scheelite hafnium germanate | r2SCAN0 | unit cell volume (Z = 4): 243.6 Å³
Zn2SnSiO6 (space group R3) | PBEsol | unit cell volume (hexagonal axes, 30 atoms): 305.0 Å³
RbCl·H2O (space group Pmm2) | r2SCAN+rVV10 | unit cell volume: 100.2 Å³ | number of atoms in the cell: 5
InGaN2 (indium gallium nitride) (space group R3m) | GFN1-xTB (tight binding) | unit cell volume (hexagonal axes): 179.2 Å³ | number of formula units Z: 3
Y3Cu2Ga intermetallic (space group Cmcm) | r²SCAN | unit cell volume (24 atoms): 535.4 Å³
MgCd5S4Se2 (space group Cm) | PBEsol | unit cell volume: 610.8 Å³ | number of formula units Z: 2
HfSiC2 (space group Cm) | MACE-MPA-0+D3(BJ) (machine-learned potential) | unit cell volume (32 atoms): 417.0 Å³ | volume per atom: 13.03 Å³
ScWMoB6 (scandium tungsten molybdenum boride) (space group R3m) | r²SCAN | unit cell volume (hexagonal axes, 27 atoms): 251.6 Å³ | volume per atom: 9.320 Å³